Simulation summary

| Crystal | Space group | Functional | Result |
|---|---|---|---|
| Cu9Fe9S16 | P-42m | r2SCAN meta-GGA | interband ε2 (3 eV) 4.6; interband ε2 (5 eV) 3.7 |
| Y6InSi2Te3 | C2/m | r2SCAN+rVV10 | interband ε2 (3 eV) 9.2; interband ε2 (5 eV) 9.0 |
| CrB4 | Pnnm | r2SCAN meta-GGA | interband ε2 (3 eV) 22; interband ε2 (5 eV) 13 |
| Ag₂La₄Ru | C2/m | r2SCAN meta-GGA | interband ε2 (0.5 eV) 76; interband ε2 (0.75 eV) 42; interband ε2 (1 eV) 32; interband ε2 (1.25 eV) 26; interband ε2 (1.5 eV) 25; interband ε2 (2 eV) 16 |
| CaScTiPt2 | I-4m2 | r2SCAN meta-GGA | interband ε2 (3 eV) 8.1; interband ε2 (5 eV) 9.5 |
| AsLaRh₃ | I4mm | r2SCAN meta-GGA | interband ε2 (3 eV) 16; interband ε2 (5 eV) 6.7 |
| Rh3CuB2 | Ibam | r2SCAN meta-GGA | interband ε2 (3 eV) 13; interband ε2 (5 eV) 9.4 |
| IrRh₅Sc₆ | Cmmm | r2SCAN meta-GGA | interband ε2 (3 eV) 6.1; interband ε2 (5 eV) 14 |
| In₄Mg₄Sn₅ | I4/m | r2SCAN meta-GGA | interband ε2 (0.5 eV) 220; interband ε2 (0.75 eV) 132; interband ε2 (1 eV) 79; interband ε2 (1.25 eV) 55; interband ε2 (1.5 eV) 38; interband ε2 (2 eV) 21 |
| ZrPtH | P4/nmm | r2SCAN meta-GGA | interband ε2 (3 eV) 17; interband ε2 (5 eV) 13 |
| Ca₃Ga₉Ge₂ | Immm | r2SCAN meta-GGA | interband ε2 (0.5 eV) 139; interband ε2 (0.75 eV) 79; interband ε2 (1 eV) 47; interband ε2 (1.25 eV) 33; interband ε2 (1.5 eV) 29; interband ε2 (2 eV) 24 |
| Sr3Ag2 | P4/mbm | r2SCAN meta-GGA | interband ε2 (0.5 eV) 77; interband ε2 (0.75 eV) 50; interband ε2 (1 eV) 36; interband ε2 (1.25 eV) 23; interband ε2 (1.5 eV) 15; interband ε2 (2 eV) 7.6 |
| Cs₃S₆ThY₂ | C2/m | r2SCAN+rVV10 | interband ε2 (0.5 eV) 0.31; interband ε2 (0.75 eV) 0.26; interband ε2 (1 eV) 0.63; interband ε2 (1.25 eV) 0.91; interband ε2 (1.5 eV) 1.2; interband ε2 (2 eV) 0.41 |
| AlNi₂Ta | P6₃/mmc | r2SCAN meta-GGA | interband ε2 (0.5 eV) 12; interband ε2 (0.75 eV) 18; interband ε2 (1 eV) 30; interband ε2 (1.25 eV) 25; interband ε2 (1.5 eV) 12; interband ε2 (2 eV) 18 |
| Rh₄Y₅Zn | P4/mmm | r2SCAN meta-GGA | interband ε2 (0.5 eV) 69; interband ε2 (0.75 eV) 58; interband ε2 (1 eV) 34; interband ε2 (1.25 eV) 22; interband ε2 (1.5 eV) 18; interband ε2 (2 eV) 10 |
| CuMg₃Sr | Pm3̄m | r2SCAN meta-GGA | interband ε2 (3 eV) 8.1; interband ε2 (5 eV) 2.4 |
| NiCu3 | C2/m | r2SCAN meta-GGA | interband ε2 (0.5 eV) 36; interband ε2 (0.75 eV) 38; interband ε2 (1 eV) 31; interband ε2 (1.25 eV) 28; interband ε2 (1.5 eV) 24; interband ε2 (2 eV) 17 |
| InMg₆Ni₂ | Immm | r2SCAN meta-GGA | interband ε2 (3 eV) 10; interband ε2 (5 eV) 2.5 |
| Mn₇N₂Zn | P4/mmm | r2SCAN meta-GGA | interband ε2 (0.5 eV) 36; interband ε2 (0.75 eV) 26; interband ε2 (1 eV) 21; interband ε2 (1.25 eV) 20; interband ε2 (1.5 eV) 20; interband ε2 (2 eV) 19 |
| YCu4Ge2 | P42/mnm | r2SCAN meta-GGA | interband ε2 (3 eV) 11; interband ε2 (5 eV) 8.7 |
| GaPdRhZr | I4̄m2 | r2SCAN meta-GGA | interband ε2 (0.5 eV) 60; interband ε2 (0.75 eV) 32; interband ε2 (1 eV) 24; interband ε2 (1.25 eV) 25; interband ε2 (1.5 eV) 25; interband ε2 (2 eV) 24 |
| LaV2Ge2 | I4/mmm | r2SCAN meta-GGA | interband ε2 (3 eV) 12; interband ε2 (5 eV) 9.5 |
| Ge₄NiPd₃Y₂ | P4̄m2 | r2SCAN meta-GGA | interband ε2 (0.5 eV) 53; interband ε2 (0.75 eV) 32; interband ε2 (1 eV) 27; interband ε2 (1.25 eV) 21; interband ε2 (1.5 eV) 21; interband ε2 (2 eV) 10 |
| BiCMgY₂ | P4/mmm | r2SCAN meta-GGA | interband ε2 (0.5 eV) 2.5; interband ε2 (0.75 eV) 10; interband ε2 (1 eV) 13; interband ε2 (1.25 eV) 12; interband ε2 (1.5 eV) 14; interband ε2 (2 eV) 11 |